Computed values

We ran GGA-PBEsol on Ag2ZnSiS2Se2 (C2) and found that its cell volume (Z = 2) is 347.5 Å³.
We ran r²SCAN on Zn2Sr2O2SeTe (No. 156) and found that its cell volume is 176.3 Å³, its number of atoms in the cell is 8 and its volume per atom is 22.04 Å³.
We ran r2SCAN-L on Ta3Nb3CN2 (P3m1) and found that its cell volume is 123.6 Å³, its number of atoms in the cell is 9 and its volume per atom is 13.73 Å³.
We ran r²SCAN on Rh6SbTe15 (No. 146) and found that its cell volume (hexagonal axes, 66 atoms) is 1651 Å³ and its volume per atom is 25.02 Å³.
We ran revPBE on AlB2-type TiB2 (No. 191) and found that its cell volume is 26.01 Å³ and its number of atoms in the cell is 3.
When A15 IrNb3 is calculated with r2SCANh, the cell volume is 135.9 Å³ and the number of atoms in the cell is 8.
When the Ni-Ga-Sn compound NiGaSn (No. 216) is calculated with PET-OMAD-S (machine-learned potential), the cell volume is 204.0 Å³, the number of formula units Z is 4 and the volume per atom is 17.00 Å³.
We ran HSE06 on Au2SrSiS4 (No. 23) and found that its cell volume (16 atoms) is 390.3 Å³.